DFT results

RhNiP (rhodium nickel phosphide) (P-62m) by r2SCAN => unit cell volume 106.5 Å³, number of atoms in the cell 9, volume per atom 11.83 Å³
TiMoB₄ (titanium molybdenum boride) (Immm) by r2SCAN => unit cell volume (12 atoms) 102.8 Å³
TiNi2Al (I4/mmm) by MACE-MPA-0 (machine-learned potential) => unit cell volume (Z = 2) 101.7 Å³
HgPb2Sn3Te5Se (Cm) by PET-MAD-S 1.6 (machine-learned potential) => volume of the conventional unit cell 771.5 Å³, number of formula units Z 2
Re₂S₂SeTe (P3m1) by LDA => unit cell volume 111.9 Å³, number of formula units Z 1
Tl₂Ag₂HfSe₄ (thallium silver hafnium selenide) (C2/m) by r²SCAN+rVV10 => volume of the conventional unit cell (Z = 2) 437.8 Å³
Y₂ScInN₄ (yttrium scandium indium nitride) (C2/m) by PBEsol => unit cell volume 209.3 Å³, number of atoms in the cell 16
CdLi₂Se₄Si (I-4) by PBEsol => conventional cell volume (16 atoms) 382.2 Å³
Cd₂S₄Si (I-42m) by r²SCAN+SOC => unit cell volume (Z = 2) 346.6 Å³
HfZrSnS₆ (hafnium zirconium tin sulfide) (P3m1) by PBE => unit cell volume (Z = 1) 196.4 Å³
CaAgCl3 (C2/m) by r²SCAN+rVV10 => volume of the unit cell (20 atoms) 515.8 Å³
Ag3CuIn3 (P63/mmc) by r²SCAN+D3(BJ)-ATM => unit cell volume (Z = 2) 271.6 Å³
Zn₃ScInSe₆ (zinc scandium indium selenide) (R3) by PBEsol => unit cell volume (hexagonal axes, Z = 3) 822.7 Å³
AuClCs₂I₂Rb₂ (P2/m) by r²SCAN+D4 => cell volume 381.7 Å³, number of formula units Z 1
NbW₄ intermetallic (C2/m) by PET-MAD-S 1.6 (machine-learned potential) => unit cell volume 163.4 Å³, number of formula units Z 2, volume per atom 16.34 Å³
Tl₃NbSe₄ (thallium niobium selenide) (I-43m) by PBE => cell volume V (Z = 2) 519.9 Å³